formula; symmetry; system; functional; remark; result
C₁₄H₈ClCuN₄; P2/c; -; r2SCAN+rVV10 shifted to the HSE06 gap; -; "calculated absorption edge offset above E_g 0.36 eV; direct-transition absorption onset at α = 10 × 10⁴ cm⁻¹ 1.90 eV; ideal PCE at 0.5 μm absorber thickness (direct transitions only) 19.2 %"
Sr₇Sn(BO₃)₆; R3̄; -; DFT-r2SCAN; -; "tin electric field gradient (V_zz) 3.62 ×10²¹ V/m²; EFG asymmetry parameter η at the Sn site 0.00; boron electric field gradient (V_zz) 2.64 ×10²¹ V/m²; EFG asymmetry parameter η at the B site 0.36; magnitude of the B quadrupole coupling constant 2.59 MHz; highest B NQR frequency 1.32 MHz"
SrGaSbO; P6₃mc; n-type conduction; HSE06+SOC; -; "thermopower at 300 K for a doping level of 1e+18 cm⁻³ -524 μV K⁻¹; thermopower at 300 K for a doping level of 1e+19 cm⁻³ -328 μV K⁻¹; thermopower at 300 K for a doping level of 1e+20 cm⁻³ -149 μV K⁻¹; thermopower at 300 K for a doping level of 1e+21 cm⁻³ -44 μV K⁻¹"
LaIrGe2; Immm; -; DFT-r2SCAN; -; calculated band gap including spin-orbit coupling 0.00 eV
WGe₂/4H-SiC (0001) Schottky contact; -; -; DFT-r2SCAN; -; interfacial energy per unit area (γ_int) 2.08 J m-2
RbLiGa₂S₄; I4̄; -; DFT-HSE06; -; V/N 24.0 A^3/atom
TlHPO3; P21/c; electrons; HSE06+SOC; -; "peak τ-scaled power factor σS²/τ at 300 K 13 ×10¹⁰ W/(m K² s); peak τ-scaled power factor σS²/τ at 600 K 29 ×10¹⁰ W/(m K² s); peak τ-scaled power factor σS²/τ at 900 K 45 ×10¹⁰ W/(m K² s)"
Rb₃(SeO₄)₂; C2; -; DFT-HSE06; -; calculated VBM–CBM gap 2.10 eV
Ba₂YFeO₆; Fm3̄m; -; r2SCAN+U; without LO-TO splitting; highest-frequency Γ mode without LO–TO splitting 694 cm^-1
Cs₂Na₃TlO₄; P2₁/c; -; DFT-r2SCAN; -; "shear modulus G 16.5 GPa; elastic modulus 43.5 GPa; Poisson's ratio 0.32; density 5.23 g/cm³; bulk modulus of elasticity 39.6 GPa; A_U 0.38"
Zr3Zn4Sn2; C2/m; -; DFT-r2SCAN; -; "Zn–Zn nearest-neighbor distance 2.41 angstrom; d_NN(Zn–Sn) 2.64 angstrom; d_NN(Zr–Zn) 2.86 angstrom"
ScMn₂B₄; Immm; -; DFT-r2SCAN; -; "ε_1 at 633 nm 0.59; imaginary relative permittivity (2nk) at 633 nm 24"